Computed values

PBEsol predicts that chalcopyrite-type LiPN2 has a unit cell volume of 148.8 Å³ and a number of formula units Z of 4.
r2SCAN+D4 predicts that I3Cl [P-1] has a unit cell volume of 317.4 Å³ and a number of atoms in the cell of 8.
PET-MAD-S 1.6 (machine-learned potential) predicts that Sn2Si2CGe3 [#160] has a unit cell volume (hexagonal axes) of 518.7 Å³ and a number of atoms in the cell of 24.
r2SCAN+D4 predicts that SbNS2F6 [#12] has a unit cell volume of 349.6 Å³ and a number of atoms in the cell of 20.
r2SCAN+rVV10 gives Co5Fe [#164] a unit cell volume of 65.94 Å³, a number of atoms in the cell of 6 and a volume per atom of 10.99 Å³.
PBEsol predicts that ordered In0.5Ga0.5N [#8] has a unit cell volume of 213.2 Å³ and a number of atoms in the cell of 16.
r²SCAN gives Mg2IrZn [Pmmn] a unit cell volume of 125.1 Å³ and a number of formula units Z of 2.
rev-vdW-DF2 gives CsCl-type iron monosilicide a unit cell volume (2 atoms) of 20.85 Å³ and a volume per atom of 10.42 Å³.
revPBE predicts that copper diphosphide [#14] has a unit cell volume (Z = 4) of 199.7 Å³ and a volume per atom of 16.64 Å³.
r²SCAN predicts that Ga11ZnN12 [#157] has a unit cell volume (Z = 1) of 275.0 Å³.
r²SCAN predicts that Sn6Rh4La [#121] has a unit cell volume of 474.8 Å³, a number of formula units Z of 2 and a volume per atom of 21.58 Å³.
PBEsol gives MgAl2B6 [R-3m] a unit cell volume (hexagonal axes, Z = 3) of 234.2 Å³.
PBE predicts that copper(II) telluride [#225] has a unit cell volume of 165.3 Å³ and a number of formula units Z of 4.
MACE-MPA-0 (machine-learned potential) gives Ti5NiBPbSi [#6] a unit cell volume of 137.0 Å³ and a number of atoms in the cell of 9.
MS2 predicts that xenotime yttrium orthophosphate [#141] has a unit cell volume (24 atoms) of 286.6 Å³.
MACE-MPA-0 (machine-learned potential) predicts that ilmenite sodium antimonate has a unit cell volume (hexagonal axes, Z = 6) of 400.8 Å³.
r²SCAN predicts that Y2CuAl8 [P4/mmm] has a unit cell volume of 200.8 Å³ and a number of formula units Z of 1.
PET-MAD-S 1.6 (machine-learned potential) predicts that rhodium metal has a unit cell volume of 55.00 Å³ and a number of atoms in the cell of 4.
r²SCAN gives SnHfO4 [#30] a unit cell volume (Z = 2) of 144.8 Å³.
SevenNet-l3i5 (machine-learned potential) predicts that NbRuSr2O6 [#123] has a unit cell volume of 131.8 Å³ and a number of formula units Z of 1.
SevenNet-l3i5 (machine-learned potential) predicts that Li2ZrY [#225] has a unit cell volume of 358.7 Å³ and a number of atoms in the cell of 16.
r²SCAN predicts that CuNi3O [#221] has a unit cell volume (Z = 1) of 52.50 Å³.
r²SCAN predicts that ScCN2Cl [#51] has a unit cell volume of 170.1 Å³ and a number of formula units Z of 2.
r²SCAN predicts that RbCO [#139] has a unit cell volume (Z = 4) of 224.2 Å³.
r²SCAN predicts that SnHfZrPb3O9 [#6] has a unit cell volume of 213.6 Å³ and a number of formula units Z of 1.
PBE predicts that TaLa2PO8 [#8] has a unit cell volume (24 atoms) of 304.6 Å³ and a volume per atom of 12.69 Å³.
r2SCAN+D3(BJ) predicts that TiIn3 [I4/mmm] has a unit cell volume (8 atoms) of 164.8 Å³.
MACE-MPA-0 (machine-learned potential) gives SrZrN2 [I-42d] a unit cell volume (16 atoms) of 284.5 Å³ and a volume per atom of 17.78 Å³.
GFN1-xTB (tight binding) predicts that fluorite-type CoSi2 [Fm-3m] has a unit cell volume (Z = 4) of 164.2 Å³ and a volume per atom of 13.68 Å³.
PBEsol gives CuPt4Ta2Ti3 [#99] a unit cell volume (10 atoms) of 151.0 Å³.
PBE gives ordered Ga0.5Al0.5 [#166] a unit cell volume (hexagonal axes, 6 atoms) of 105.8 Å³ and a volume per atom of 17.63 Å³.
PBEsol gives ScLaPS [#160] a unit cell volume (hexagonal axes, 12 atoms) of 256.7 Å³.